First-principles data

Compound, Symmetry, Functional, Remark, Result
tetragonal ZnIn2Te4, P-42m, r²SCAN shifted to the HSE06 gap + spin-orbit coupling, -, theoretical onset above band gap 0.15 eV; onset of direct absorption at 10 per μm 2.32 eV; direct absorption at 589 nm 6.0 per μm; efficiency of an ideal solar cell 0.5 μm thick by direct absorption 28.3 %
CuNi2Ge4O12, P-1, r²SCAN+U shifted to the HSE06 gap, -, theoretical onset above band gap 0.04 eV; onset of direct absorption at 10 per μm 1.21 eV; direct absorption at 589 nm 9.6 per μm; efficiency of an ideal solar cell 0.5 μm thick by direct absorption 31.5 %
monoclinic TlNiVBr6, C2, r²SCAN+U+rVV10 shifted to the HSE06 gap, -, theoretical onset above band gap 0.06 eV; onset of direct absorption at 10 per μm 3.56 eV; direct absorption at 589 nm 0.00 per μm; efficiency of an ideal solar cell 0.5 μm thick by direct absorption 17.1 %
monoclinic Fe3Br8, C2/m, r²SCAN+U+rVV10 shifted to the HSE06 gap, -, theoretical onset above band gap 0.11 eV; onset of direct absorption at 10 per μm 2.96 eV; direct absorption at 589 nm 0.00 per μm; efficiency of an ideal solar cell 0.5 μm thick by direct absorption 6.7 %
triclinic Ag2PbAuCl6, P-1, r²SCAN+rVV10 shifted to the HSE06 gap, -, theoretical onset above band gap 0.04 eV; onset of direct absorption at 10 per μm 1.58 eV; direct absorption at 589 nm 2.5 per μm; efficiency of an ideal solar cell 0.5 μm thick by direct absorption 29.4 %
RbKAs3, Fmmm, r²SCAN+rVV10 shifted to the HSE06 gap, -, theoretical onset above band gap 0.02 eV; onset of direct absorption at 10 per μm 1.57 eV; efficiency of an ideal solar cell 0.5 μm thick by direct absorption 25.4 %
Ba2P7I, P21/m, r²SCAN+rVV10 shifted to the HSE06 gap, -, theoretical onset above band gap 0.37 eV; onset of direct absorption at 10 per μm 2.86 eV; direct absorption at 589 nm 0.00 per μm; efficiency of an ideal solar cell 0.5 μm thick by direct absorption 8.0 %
Pu2Br2F3, C2/m, r²SCAN shifted to the HSE06 gap, -, theoretical onset above band gap 0.06 eV; onset of direct absorption at 10 per μm 1.85 eV; efficiency of an ideal solar cell 0.5 μm thick by direct absorption 22.8 %
Na3Ni2FeO6, C2/m, r²SCAN+U shifted to the HSE06 gap, -, theoretical onset above band gap 0.18 eV; onset of direct absorption at 10 per μm 3.41 eV; direct absorption at 589 nm 0.00 per μm; efficiency of an ideal solar cell 0.5 μm thick by direct absorption 15.0 %
anti-K2NiF4-type Ca4Bi2O, -, r²SCAN shifted to the HSE06 gap + spin-orbit coupling, -, theoretical onset above band gap 0.34 eV; onset of direct absorption at 10 per μm 1.96 eV; direct absorption at 589 nm 13 per μm; efficiency of an ideal solar cell 0.5 μm thick by direct absorption 20.6 %
monoclinic PtRhF6, C2, r²SCAN shifted to the HSE06 gap, -, theoretical onset above band gap 0.22 eV; onset of direct absorption at 10 per μm 2.58 eV; direct absorption at 589 nm 0.00 per μm; efficiency of an ideal solar cell 0.5 μm thick by direct absorption 12.7 %
monoclinic ErYCl3, C2/m, r²SCAN+rVV10 shifted to the HSE06 gap, 4f levels left out, theoretical onset above band gap 0.11 eV; onset of direct absorption at 10 per μm 1.52 eV; direct absorption at 589 nm 32 per μm; efficiency of an ideal solar cell 0.5 μm thick by direct absorption 30.1 %